DFT results

orthorhombic ZrSnO4 [Pmma], temperature: 300, grain: 20; Boltzmann equation in PET-MAD, on a structure that the potential relaxed and DFT didn't; direction-averaged κL for 20 nm grains at 300 K from the phonon BTE with an MLIP 7.42 W/(m·K)